Simulation summary

compound  symmetry  theory  remark  result
Au3Al  P63/mmc  MS0  -  unit cell volume 129.2 Å³; number of atoms in the cell 8
ScZr2Ni2  P4/mbm  MACE-MPA-0 (machine-learned potential)  -  unit cell volume 180.2 Å³; number of formula units Z 2
FeCoPd6  P4/mmm  EAM (force field)  -  unit cell volume 112.0 Å³; number of atoms in the cell 8; volume per atom 13.99 Å³
Ag6MoF12  R-3  r²SCAN  -  unit cell volume (hexagonal axes) 892.1 Å³; number of formula units Z 3
LaTiNO2  Imma  PBEsol  -  unit cell volume (Z = 4) 241.0 Å³
Nb2AlC  R-3m  PET-MAD-S 1.6 (machine-learned potential)  -  unit cell volume (hexagonal axes) 175.1 Å³; number of atoms in the cell 12
AlB2-type DyGa2  -  r²SCAN  -  unit cell volume (Z = 1) 61.80 Å³; volume per atom 20.60 Å³
Na2CuVS4  Fddd  r2SCAN+rVV10  -  unit cell volume (Z = 8) 1334 Å³
CaAg3  Pm-3m  PET-OMat-S (machine-learned potential)  -  unit cell volume (4 atoms) 85.53 Å³
PbCoGeO4  P63  r2SCAN+U  -  unit cell volume 645.1 Å³; number of atoms in the cell 42
HfAu2  I4/mmm  vdW-DF  -  unit cell volume 116.3 Å³; number of formula units Z 2; volume per atom 19.38 Å³
AuHfTiO5  P-1  r2SCAN+U  -  unit cell volume 410.6 Å³; number of formula units Z 4; volume per atom 12.83 Å³
ditantalum silicide  I4/mcm  r²SCAN  -  unit cell volume 192.1 Å³; number of formula units Z 4; volume per atom 16.01 Å³
spinel LiTi2O4  Fd-3m  PBEsol  -  unit cell volume (56 atoms) 583.3 Å³
DyNiGe3  Cmmm  r²SCAN  -  unit cell volume 354.8 Å³; number of atoms in the cell 20; volume per atom 17.74 Å³
Hf2MnRu  Fm-3m  revTPSS  -  unit cell volume (Z = 4) 254.0 Å³; volume per atom 15.87 Å³
Ti2Al  P63/mmc  HISS  -  unit cell volume (Z = 2) 97.01 Å³
Ba2SrZr3O9  P4/mmm  PBEsol  -  unit cell volume 217.8 Å³; number of formula units Z 1
BaCeAuTe3  Cmcm  SevenNet-0 (machine-learned potential)  -  unit cell volume (24 atoms) 823.5 Å³
AgCoSn  I4/mmm  PBEsol  -  unit cell volume (Z = 4) 195.6 Å³
xenon  P63/mmc  r2SCAN+D3(BJ)  doubtful: two programs disagree under rVV10  unit cell volume 122.4 Å³; number of atoms in the cell 2
Nb2Cr3Si3  Amm2  r²SCAN  -  unit cell volume (32 atoms) 445.1 Å³
VMnCrAlO6  R3  PBE  -  unit cell volume (hexagonal axes) 295.7 Å³; number of atoms in the cell 30
Zn4CuSi  P4/mmm  r²SCAN  -  unit cell volume (6 atoms) 94.78 Å³
K2SbBr5  C2  r²SCAN  -  unit cell volume (Z = 2) 686.5 Å³; volume per atom 42.91 Å³
C3H12AlN  R3m  HSE06+D3  -  unit cell volume (hexagonal axes) 477.2 Å³; number of atoms in the cell 51
Sn2C  P3m1  LDA  -  unit cell volume 234.3 Å³; number of formula units Z 4; volume per atom 19.52 Å³
Ga2Al2P3Sb  C2  HSE06  -  unit cell volume 357.8 Å³; number of formula units Z 2
In2BN3  P63mc  PBEsol  -  unit cell volume (12 atoms) 146.9 Å³; volume per atom 12.24 Å³
Mg3In2Ge3  Pnma  PBEsol  -  unit cell volume 710.4 Å³; number of atoms in the cell 32
CdHg3S2TeSe  Amm2  r2SCANh  -  unit cell volume (16 atoms) 461.8 Å³; volume per atom 28.86 Å³
NiSn2  Fm-3m  PBEsol  -  unit cell volume (12 atoms) 237.7 Å³; volume per atom 19.81 Å³